First-principles data

According to r2SCAN meta-GGA, rhombohedral Rh2AuGe4 (R-3m) has an absorption cross section per unit volume of a small sphere in water from 400 to 700 nm of 15 μm²/μm³ and an absorption cross section per unit volume of a small sphere in water from 700 to 1350 nm of 5.8 μm²/μm³.
At the r2SCAN meta-GGA level, Ni8GeAs2 (C2/m) shows an absorption cross section per unit volume of a small sphere in water from 400 to 700 nm of 20 μm²/μm³ and an absorption cross section per unit volume of a small sphere in water from 700 to 1350 nm of 4.9 μm²/μm³.